* monoclinic CrVB2 (#12): PBEsol unit cell volume 135.8 Å³, number of atoms in the cell 16, volume per atom 8.486 Å³
* CsTlSb2O4 (C2): r²SCAN+rVV10 unit cell volume (Z = 2) 357.1 Å³